SrI2-type europium diiodide | r2SCAN+rVV10 | site moments (Eu) 6.94 μB
NpU<sub>3</sub>Rb<sub>3</sub>S<sub>8</sub> (space group No. 166) | r2SCAN+rVV10 | site moments (U) 2.38 μB | site moments (Np) 3.58 μB
CrW<sub>3</sub>B<sub>2</sub> (space group No. 42) | DFT (r2SCAN) | site moments (Cr) 1.64 μB | site moments (B) -0.04 μB
VGe<sub>2</sub> (vanadium digermanide) (space group No. 70) | DFT (r2SCAN) | site moments (V) 0.80 μB | site moments (Ge) -0.04 μB
YLaSb (space group No. 139) | r2SCAN+rVV10 | site moments (La) 0.34 μB | site moments (Y) 0.48 μB | site moments (Sb) -0.04 μB
ZnRu<sub>5</sub>Sc<sub>2</sub>Si<sub>2</sub> (space group No. 127) | DFT (r2SCAN) | site moments (Sc) -0.04 μB
PtPd<sub>5</sub>Mn<sub>2</sub> (space group No. 55) | DFT (r2SCAN) | site moments (Mn) 4.16 μB | site moments (Pt) 0.26 μB
K3Mg2MnF9 (space group P-3m1) | r2SCAN+U | site moments (Mn) 4.25 μB